Formula & Symmetry & Theory & Result \\
\hline
Li₅NiO₄ & Pmmn & r2SCAN+U & net magnetization 0.00 Bohr magnetons per atom \\
Cu3MnSe2S2 & Cmm2 & r²SCAN & electric field gradient Vzz at Mn -0.55 ×10²¹ V/m²; EFG asymmetry parameter η at the Mn site 0.87; unsigned quadrupole coupling constant (QCC) of Mn 4.42 MHz; frequency of the uppermost Mn NQR line 1.19 MHz; electric field gradient Vzz at Se 9.18 ×10²¹ V/m²; EFG asymmetry parameter η at the Se site 0.06 \\